| compound | symmetry | system | method | remark | result |
|---|---|---|---|---|---|
| trigonal Ba$_{2}$Ni$_{2}$Cu | P$\bar{3}$m1 | - | r²SCAN | - | shear modulus 11 GPa; Young's modulus 29 GPa |
| orthorhombic BeMgCdSSe$_{2}$ | Pmm2 | 1 + 1 superlattice | LDA | doubtful: it includes the strain energy of another functional's geometry | energy of formation -0.87 eV per atom |
| CsBaCrF6 | Imma | - | r2SCAN+U | - | nearest neighbours (Cr–F) 1.90 Å; nearest neighbours (Ba–F) 2.51 Å; nearest neighbours (Cs–F) 2.94 Å |
| tetragonal AcNpN$_{2}$F | P4/nmm | - | r²SCAN | - | energy of formation -2.33 eV per atom |
| tetragonal Fe$_{4}$CoSiB$_{2}$ | I4/mcm | - | r2SCAN+DMFT at 600 K with a fixed double counting | - | magnetic ions' share of the states at the poorer edge of the gap by DMFT, taken as 0 if there is no gap or a wide band sets it 0.00 %; mean lasting moment of the Fe atoms by DMFT 0.75 μB |
| In3NP2 | P3m1 | +0.8% biaxial strain in the (0001) plane | r²SCAN | - | volume 22.4 Å³ per atom |
| triclinic AuAsTe | P$\bar{1}$ | - | r2SCAN+rVV10 | - | theoretical layer band gap 0.00 eV |
| antifluorite magnesium methanide | - | - | M05-2X | - | theoretical band gap 3.83 eV |
| Ca₂ScAlSe₅ | Cmc2₁ | - | r²SCAN | - | shear modulus 24.8 GPa; Young's modulus 62.9 GPa; Poisson ratio 0.27; density 4.17 g/cm³; hydrostatic bulk modulus 43.5 GPa; universal anisotropy index 0.88 |
| cubic CaAgBi | F$\bar{4}$3m | - | PET-OMAD-S (machine-learned potential) | - | energy of formation -0.57 eV per atom |
| SrAl2Br8 | P2/c | - | r2SCAN+rVV10 shifted to the HSE06 gap | - | refractive index at 589 nm (at 8° from a) 1.80; refractive index at 589 nm (nearly perpendicular to the ab plane) 1.82; refractive index at 589 nm (along b) 1.82 |
| CaPdPtGa5 | Imm2 | - | r²SCAN | - | elastic constant (C11) 122 GPa; elastic constant (C12) 69.9 GPa; elastic constant (C13) 48.2 GPa; elastic constant (C22) 135 GPa; elastic constant (C23) 81.8 GPa; elastic constant (C33) 161 GPa |
| tetragonal zinc dibromide | I4$_{1}$/acd | Br self-interstitial (Br$_{i}$), in the growth that favours it most | r2SCAN+rVV10 with HSE06 band edges | - | formation energy with Fermi level at valence band top (charge +1) 1.11 eV; formation energy with Fermi level at valence band top (charge 0) 2.94 eV; formation energy with Fermi level at valence band top (charge -1) 5.07 eV |
| H4MnSb3NS6 | R3 | - | r²SCAN | - | largest spin moment on one atom 4.473 μB |
| orthorhombic Y$_{3}$AlO$_{6}$ | Cmc2$_{1}$ | Y self-interstitial (Y$_{i}$), in the growth that favours it most | r2SCAN with HSE06 band edges | - | formation energy with Fermi level at valence band top (charge +3) -6.20 eV; formation energy with Fermi level at valence band top (charge +2) -1.84 eV; formation energy with Fermi level at valence band top (charge +1) 2.93 eV; formation energy with Fermi level at valence band top (charge 0) 8.05 eV; formation energy with Fermi level at valence band top (charge -1) 13.67 eV |
| cubic Mn$_{5}$PdS$_{8}$ | F$\bar{4}$3m | - | r2SCAN + spin-orbit coupling | - | orbital moments (spins along a, Pd) 0.072 μB |
| rhombohedral Na$_{3}$VO$_{3}$S | R3c | p-type carriers | r2SCAN + spin-orbit coupling | The holes are so heavy that they may hop rather than move in bands, which the calculation assumes | highest power factor over relaxation time (300 K) 16 ×10¹⁰ W/(m K² s); highest power factor over relaxation time (600 K) 15 ×10¹⁰ W/(m K² s); highest power factor over relaxation time (900 K) 13 ×10¹⁰ W/(m K² s) |
| orthorhombic magnesium germanium nitride | Pna2$_{1}$ | partner: Ag(111), face: (1 0 0) | r2SCAN+rVV10 | - | work of adhesion to Ag(111) by r2SCAN+rVV10 1.48 J/m²; wetting ratio with Ag(111) by r2SCAN+rVV10 0.63; energy of the interface with Ag(111) by r2SCAN+rVV10 1.72 J/m² |
| rhombohedral CuIn$_{27}$As$_{27}$I | R3 | - | HSEsol | - | energy of formation -0.32 eV per atom |
| Cs2PtI6 | Fm-3m | - | r²SCAN | - | shear modulus 6 GPa; Young's modulus 15 GPa |
| MnPt3Ni4 | P4/mmm | -1% biaxial strain in the (001) plane | PBEsol | not the ground state | net moment 0.84 μB per atom |
| orthorhombic Sr$_{4}$MnTiO$_{8}$ | Cmmm | at 600 K | r2SCAN+U | - | lattice thermal conductivity within one 100 nm grain (a) 3.5 W/(m K); lattice thermal conductivity within one 100 nm grain (b) 2.4 W/(m K); lattice thermal conductivity within one 100 nm grain (c) 3.4 W/(m K) |
| rhombohedral RhTh$_{2}$Br$_{2}$ | R$\bar{3}$m | - | r2SCAN+rVV10 | - | volume 30.1 Å³ per atom |
| tetragonal zirconium monosulfide | P4/nmm | Ir substitutional on Zr (IrZr), 1 in 16 | HSE06 | doubtful: the cells may differ in a second way, such as a distortion that only some of them made, so their differences needn't come from the stated change | density of states within about 0.4 eV of the Fermi level 0.394 states/eV per atom |